r²SCAN predicts that tetragonal Zr$_8$Cu$_2$AsP (space group P422, tetragonal) (m/n superlattice, m = 1, n = 1) has a DOS within ~0.4 eV of E$_F$ of 0.841 states/eV per atom.

r²SCAN gives hexagonal iron cobalt phosphide (FeCo$_6$P$_4$) (space group P$\bar{6}$m2, hexagonal) (remark: not the ground state; doubtful: the run may have ended in a false, metastable or unconverged electronic or spin state) a DOS within ~0.4 eV of E$_F$ of 0.566 states/eV per atom, an electron spin polarization in an energy window around E$_F$ of -37.00 % and a maximum local spin moment of 3.092 Bohr magnetons.

r2SCAN-L predicts that orthorhombic intermetallic Sc$_2$IrCu (space group Immm, orthorhombic) has a DOS within ~0.4 eV of E$_F$ of 0.603 states/eV per atom.

v2-sregTM gives rhombohedral titanium vanadium nitride (TiVN$_2$) (space group R$\bar{3}$m, rhombohedral) (m/n superlattice, m = 1, n = 1) a DOS within ~0.4 eV of E$_F$ of 0.579 states/eV per atom.